CuGa₂PN₄ in Pmn2₁, #31 was studied in r2SCAN meta-GGA, where its electronic part of the relative permittivity at the r²SCAN level equals 5.58.